formula & symmetry & system & theory & remark & result \\
\hline
Sr2MgAlIn2 & Cm & uniaxial ε_[010] = +2.25%, ε⊥ = 0 & GGA-PBEsol & - & computed band gap 0.00 eV \\
La4Mg & I4/mmm & - & r²SCAN & - & resistivity times mean free path along worst axis 34.5 ×10⁻¹⁶ Ω m²; spin polarisation of current -11 % \\
Sr3Ir4Sn4 & I-43m & - & r²SCAN & - & resistivity at 300 K 130.0 μΩ cm \\
Na2LaPuO6 & P21/c & - & r2SCAN shifted to the HSE06 gap & - & refractive index at long wavelengths 2.13; electronic permittivity 4.53; refractive index at 589 nm 2.24; birefringence at long wavelengths 0.013; birefringence at 589 nm 0.017; Abbe number 12 \\
RbAgZrSeS2 & P21/m & - & DD-RSH-CAM with spin-orbit coupling & - & computed band gap 1.54 eV \\
C7H9N & Fdd2 & - & r2SCAN+rVV10 & - & nearest neighbours (C–H) 1.08 Å; nearest neighbours (C–N) 1.34 Å \\
KLaP4O12 & P21 & - & r²SCAN & - & mean phonon frequency (K) 113 cm-1; mean phonon frequency (La) 137 cm-1; mean phonon frequency (P) 640 cm-1; mean phonon frequency (O) 517 cm-1 \\
RuSb2 (010)/Ba2TiO4 (001) junction & - & - & r2SCAN+rVV10 with HSE06 band edges & - & valence offset (film less substrate) 2.04 eV; conduction offset (film less substrate) -3.20 eV \\
Co2AuCuSn4 & P-3m1 & - & r²SCAN & - & density of states within about 0.2 eV of the Fermi level 0.565 states/eV per atom; shear modulus (Hill average) 46.98 GPa; Young's modulus (Hill average) 123.8 GPa; elastic constant C11 163.0 GPa; elastic constant C12 93.98 GPa; elastic constant C13 76.15 GPa \\
MnSnGeO6 & P42nm & at a temperature of 600 K & r2SCAN+U & - & frequency below which heat is carried (50%) 94 cm-1; frequency below which heat is carried (90%) 244 cm-1 \\
InP5 & Pmc21 & conduction-band electrons & r2SCAN with spin–orbit coupling & The undoped crystal's own electrons and holes change the coefficient by 10 μV/K or more up to 10¹⁸ per cm³ at 600 K and up to 10¹⁹ at 900 K, and the second set's often at heavier doping and lower temperature too. Those values hang on the gap, and on giving electrons and holes the same relaxation time. r2SCAN usually makes a gap too narrow. HSE06 gives these bands a gap of 0.90 eV & highest power factor over relaxation time (300 K) 9.8 ×10¹⁰ W/(m K² s); highest power factor over relaxation time (600 K) 25 ×10¹⁰ W/(m K² s); highest power factor over relaxation time (900 K) 37 ×10¹⁰ W/(m K² s) \\
tilasite (CaMg(AsO4)F) & - & La_Ca & r2SCAN with HSE06 band edges & - & unpaired electrons (charge +1) 0.00; unpaired electrons (charge 0) 1; unpaired electrons (charge -1) 0.00 \\
Lu5Si3C & P63/mcm & - & r²SCAN & - & absorption of a small sphere in water (400 to 700 nm) 15 μm²/μm³; absorption of a small sphere in water (700 to 1350 nm) 6.1 μm²/μm³ \\
Zr4RhCu & Cmmm & - & r²SCAN & without LO-TO splitting & highest zone-center phonon 231 cm-1 \\
Cd4HgSe2Te3 & R3m & +2.4% [11-20] uniaxial strain & HSE & - & mean transverse strain -0.798 % \\
full-Heusler Fe2TiGe & Fm-3m & - & r2SCAN shifted to the HSE06 gap & - & refractive index at long wavelengths 4.42; electronic permittivity 19.5; refractive index at 589 nm 5.32; onset of direct absorption at 1 per μm 1.79 eV; computed onset above band gap 0.02 eV; onset of direct absorption at 10 per μm 2.17 eV \\
Rb3Nb2S11 & C2/c & - & DFT-LDA & doubtful & hole mass (harmonic mean over directions) 7.533 m_e \\
ScGa & Cmcm & - & r²SCAN & - & rms displacement at 298 K (Sc, a) 0.086 Å; rms displacement at 298 K (Sc, b) 0.081 Å; rms displacement at 298 K (Sc, c) 0.090 Å; rms displacement at 298 K (Ga, a) 0.090 Å; rms displacement at 298 K (Ga, b) 0.083 Å; rms displacement at 298 K (Ga, c) 0.078 Å \\
Fe3Co5 & Im-3m & - & r²SCAN & - & formation energy -0.15 eV/atom \\
FeV(PO4)2F2 & P-1 & - & r2SCAN+U & - & highest phonon frequency 1248 cm-1; highest longitudinal phonon frequency at gamma 1232 cm-1; mean phonon frequency 468 cm-1; Debye temperature of the mean phonon frequency 898 K; widest phonon gap 139 cm-1; zero point energy 87.1 meV/atom \\
GaAlSb2 & R3m & conduction-band electrons & HSE06 with spin–orbit coupling & - & Seebeck coefficient at 300 K (doping 1e+18 per cm³) -184 μV/K; Seebeck coefficient at 300 K (doping 1e+19 per cm³) -82 μV/K; Seebeck coefficient at 300 K (doping 1e+20 per cm³) -69 μV/K \\
SrCaO2 & I41/amd & Li on Ca's site & r2SCAN with HSE06 band edges & - & emission width at 300 K (electron capture at charge 0) 0.55 eV \\
CaIrPd & Imma & - & r²SCAN & - & elastic constant (C44) 77.9 GPa; elastic constant (C55) 76.2 GPa; elastic constant (C66) 49.8 GPa \\
Co5Al6 & Immm & (011) surface, ending in Al over Co and Al & r²SCAN & - & work function 3.95 eV \\